DFT results

Compound, Symmetry, Method, Remark, Result
FeCo2Ni, P3m1, MACE-MPA-0 (machine-learned potential), -, unit-cell volume (Z = 1) 45.09 Å³; volume per atom 11.27 Å³
L10 MnGa, -, r2SCAN+rVV10, not the ground state; doubtful: it relaxed to a cell whose proportions differ from the given one's by over 8%, cell volume (Z = 1) 29.21 Å³; volume per atom 14.61 Å³
Ba2CaP2, "Cmcm, #63", r2SCAN+rVV10, -, unit cell volume (Z = 4) 660.2 Å³
AgCrS2, "R3m, #160", PBEsol, -, "cell volume V (hexagonal axes, 12 atoms) 209.3 Å³; volume per atom 17.44 Å³"
Pt7Cd, Fm-3m, r2SCAN, -, unit cell volume 499.5 Å³; number of atoms in the cell 32; volume per atom 15.61 Å³
SrCuAs, "I41md, #109", PET-OMat-S (machine-learned potential), -, cell volume (12 atoms) 273.2 Å³; volume per atom 22.77 Å³
Ti2Pd2In, "P42/mnm, #136", r2SCAN, -, conventional cell volume 338.8 Å³; number of formula units Z 4
WRu2Si, "P4/mmm, #123", SCAN+rVV10, -, cell volume 53.01 Å³; number of atoms in the cell 4
CdZnSe2, "P3m1, #156", r2SCAN, -, cell volume V 102.4 Å³; number of atoms in the cell 4; volume per atom 25.59 Å³
Be6P2BiAs, Fmm2, PBE, -, volume of the unit cell (Z = 4) 605.3 Å³
Ti2Te, P63/mmc, r2SCAN, -, volume of the unit cell (6 atoms) 121.1 Å³
InAlAsSb, "Pm, #6", WC, -, cell volume V 231.9 Å³; number of formula units Z 2
Cr2VS4, "C2/m, #12", r2SCAN, -, conventional cell volume (14 atoms) 234.8 Å³; volume per atom 16.77 Å³
HgCd4Se5, "P3m1, #156", r2SCAN+rVV10, -, unit cell volume 570.6 Å³; number of formula units Z 2
In2Al5Sb7, R3m, PET-MAD-S 1.6 (machine-learned potential), -, unit cell volume (hexagonal axes) 1302 Å³; number of atoms in the cell 42
Ti6MnSb, "Pm-3, #200", PBEsol, -, volume of the unit cell 128.9 Å³; number of formula units Z 1; volume per atom 16.11 Å³
Ca4Te3Se, Cmmm, r2SCAN+rVV10, -, unit-cell volume 486.2 Å³; number of formula units Z 2
Cd2SnSTeSe, "Cmcm, #63", PBEsol, -, unit-cell volume (Z = 4) 582.6 Å³
K3NaMg2Si2O8, "C2, #5", r2SCAN+rVV10, -, unit-cell volume 455.4 Å³; number of formula units Z 2
Al5P2As3, R3m, GFN1-xTB (tight binding), -, cell volume V (hexagonal axes) 645.9 Å³; number of atoms in the cell 30
K2Ag2ZrTe4, "C222, #21", revTPSS, -, volume of the conventional unit cell (18 atoms) 603.5 Å³; volume per atom 33.53 Å³
Ba3InN, "Pm-3m, #221", MACE-MPA-0 (machine-learned potential), -, volume of the unit cell (Z = 1) 182.4 Å³
Cd2Br3I, P-6m2, LDA, -, conventional cell volume 204.4 Å³; number of atoms in the cell 6
Co4InZn, "P-6m2, #187", LDA, -, cell volume V (Z = 1) 71.91 Å³; volume per atom 11.99 Å³